NaTi2Ni3Sb3 [Imm2]; DFT-r2SCAN; unit cell volume: 318.8 Å³; number of formula units Z: 2
SrPd3Ge [Imma]; r2SCAN+rVV10; unit cell volume (20 atoms): 409.4 Å³; volume per atom: 20.47 Å³
In$_{3}$AlN$_{2}$As$_{2}$ [Cm, #8]; DFT-r2SCAN; unit cell volume: 315.5 Å³; number of formula units Z: 2
R8 germanium [R$\bar{3}$, #148]; Tersoff (force field) (remark: doubtful: it relaxed to a cell whose proportions differ from the given one's by over 8%); unit cell volume (hexagonal axes): 496.1 Å³; number of atoms in the cell: 24